rhombohedral RbLaS2(10-14) with a face-centered cubic Ag(111) overlayer, fit 2; r2SCAN+rVV10; shortest nearest-neighbour distance across the interface 2.66 Å; potential step due to the interface dipole 1.64 eV
cubic InAs(110) with a B2 SmRh(110) overlayer; r2SCAN+rVV10; shortest nearest-neighbour distance across the interface 2.54 Å; potential step due to the interface dipole -0.806 eV
tetragonal ZnSnAs2(100) with a cubic HoTe(100) overlayer; r2SCAN+rVV10; shortest nearest-neighbour distance across the interface 2.94 Å; potential step due to the interface dipole -0.76 eV
monoclinic SrNb2O6(010) with a cubic Ir(100) overlayer, fit 4; r2SCAN+rVV10; shortest nearest-neighbour distance across the interface 1.98 Å; potential step due to the interface dipole 1.66 eV
Pm-3m Ti3AlN(110) on P42/mnm MnF2(100); r2SCAN+rVV10; shortest nearest-neighbour distance across the interface 1.98 Å; potential step due to the interface dipole -0.954 eV
I41/amd Sn(100) on Cmce BaSiN2(010); r2SCAN+rVV10; shortest nearest-neighbour distance across the interface 3.61 Å; potential step due to the interface dipole 2.18 eV
I41md NbP(001) on Fm-3m NdSe(100); r2SCAN+rVV10; shortest nearest-neighbour distance across the interface 2.61 Å
orthorhombic Sr3P4(010) with a cubic MgPd(111) overlayer; r2SCAN+rVV10; shortest nearest-neighbour distance across the interface 2.28 Å; potential step due to the interface dipole 1.55 eV
cubic Si(100) with a cubic Laves phase MgCu2(100) overlayer; r2SCAN+rVV10; shortest nearest-neighbour distance across the interface 2.33 Å; potential step due to the interface dipole -0.52 eV
tetragonal InGaSb2(100) [zincblende (110)] with a cubic Ir3Ge7(110) overlayer; r2SCAN+rVV10; shortest nearest-neighbour distance across the interface 2.46 Å; potential step due to the interface dipole 0.17 eV
orthorhombic AgCu2PS4(110) with a rhombohedral PdCoO2(01-12) overlayer; r2SCAN+rVV10; shortest nearest-neighbour distance across the interface 1.91 Å; potential step due to the interface dipole 0.28 eV
Fm-3m Co(110) on Pm-3m SrZrO3(100), fit 3; r2SCAN+rVV10; shortest nearest-neighbour distance across the interface 1.94 Å; potential step due to the interface dipole 1.60 eV
Fm-3m Ag(100) on F-43m BP(100); r2SCAN+rVV10; shortest nearest-neighbour distance across the interface 2.37 Å; potential step due to the interface dipole -1.11 eV
Fm-3m InTe(110) on R3m GeTe(11-20); r2SCAN+rVV10; shortest nearest-neighbour distance across the interface 2.87 Å; potential step due to the interface dipole -0.09 eV
tetragonal WO3(001) with a tetragonal MnIr(110) overlayer; r2SCAN+rVV10; shortest nearest-neighbour distance across the interface 2.15 Å; potential step due to the interface dipole -1.16 eV
Fd-3m LaMg2(100) on P4/nmm LaOBr(001); r2SCAN+rVV10; shortest nearest-neighbour distance across the interface 3.18 Å; potential step due to the interface dipole -0.19 eV